Simulation summary

Pnma PbCl2(001) on P63/mmc WSe2(0001)
functional: r2SCAN+rVV10 with HSE06 band edges
barrier height for holes going from PbCl2 to WSe2: -2.08 eV
barrier height for electrons going from WSe2 to PbCl2: 0.767 eV

Bi2MgTe4 (R-3m, no. 166), valence-band holes
functional: r2SCAN+SOC
remark: The undoped crystal's own electrons and holes change the coefficient by 10 μV/K or more up to 10¹⁹ per cm³ at 600 K and up to 10²⁰ at 900 K, and the second set's often at heavier doping and lower temperature too. Those values, of which some even have their sign reversed, hang on the gap, and on giving electrons and holes the same relaxation time. r2SCAN usually makes a gap too narrow. HSE06 gives these bands a gap of 0.32 eV
thermoelectric power (TEP) at 600 K with doping of 1e+18 per cubic centimetre: -22 uV/K
thermoelectric power (TEP) at 600 K with doping of 1e+19 per cubic centimetre: 262 uV/K
thermoelectric power (TEP) at 600 K with doping of 1e+20 per cubic centimetre: 169 uV/K
thermoelectric power (TEP) at 600 K with doping of 1e+21 per cubic centimetre: 115 uV/K

Cu2ZrTe3 (C2/m), Cu vacancy, site 4i at 0.29 0 0.58, in the growth that favours it most
functional: r2SCAN+rVV10 with HSE06 band edges
energy of formation for net charge 0 with the electron chemical potential at the VBM: 0.17 eV
energy of formation for net charge -1 with the electron chemical potential at the VBM: 0.19 eV

CaMg2Zn (Cmcm)
functional: r2SCAN meta-GGA
imaginary part of the dielectric constant due to interband transitions at 3 eV: 6.7
imaginary part of the dielectric constant due to interband transitions at 5 eV: 2.7

wurtz-stannite Ag2ZnSiS4, Al_Si, at the chemical potential limit most favorable to the defect
functional: r2SCAN with HSE06 band edges
energy of formation for net charge +1 with the electron chemical potential at the VBM: 1.09 eV
energy of formation for net charge 0 with the electron chemical potential at the VBM: 0.78 eV
energy of formation for net charge -1 with the electron chemical potential at the VBM: 1.31 eV

LaMgPt4 (F-43m, no. 216)
functional: r2SCAN meta-GGA
remark: metallic, and in good metals electrons carry most of the heat
Wiedemann–Franz electronic thermal conductivity at 300 K: 22 W/m-K
Pugh ratio (K/G): 2.90
longitudinal acoustic velocity: 4.12 km s⁻¹
transverse wave speed cT: 2.00 km s⁻¹
average elastic wave velocity vm: 2.25 km s⁻¹
TD: 252 K
κph,min: 0.64 W/m-K

CaAu8Sn2 (Immm, no. 71)
functional: r2SCAN meta-GGA
calculated band gap: 0.0 eV

La2CoAgN (P4/mmm, no. 123)
functional: r2SCAN meta-GGA
magnitude of CQ(Co): 73.0 MHz
position of the highest-frequency peak in the cobalt NQR spectrum: 15.6 MHz
principal EFG component Vzz at the Ag site: 2.04 ×10²¹ V/m²
ηQ(Ag): 0.10
principal EFG component Vzz at the N site: 0.07 ×10²¹ V/m²
ηQ(N): 0.26